With DFT (r2SCAN), we obtain for the (210) surface of BiIrSe in P213 (ending in half a plane of Ir over Bi2Se2, from the bulk band edges) a surface ionisation energy of 4.83 eV.
With r²SCAN+rVV10, we obtain for Ba2SrAg3Bi4 in P-4m2 an unscreened plasma energy of the conduction electrons of 3.65 eV, a lowest principal unscreened plasma frequency of 0.69 eV, an energy of the lowest-lying plasmon of 10.57 eV, a solar absorptance α<sub>s</sub> (opaque) of 54 %, a T<sub>lum</sub> (film thickness 10 nm) of 31 % and a spectral width of the hyperbolic regime of 0.74 eV.
With DFT (PBEsol), we obtain for Be2AsP7 in P1 an average volume per atom of 17.1 Å3/atom.
With DFT (r2SCAN), we obtain for Ba2SrZn2 in Cmmm an elastic tensor component C<sub>11</sub> of 31.0 GPa, an elastic tensor component C<sub>12</sub> of 10.8 GPa, an elastic tensor component C<sub>13</sub> of 9.0 GPa, an elastic tensor component C<sub>22</sub> of 10.6 GPa, an elastic tensor component C<sub>23</sub> of 9.8 GPa and an elastic tensor component C<sub>33</sub> of 18.9 GPa.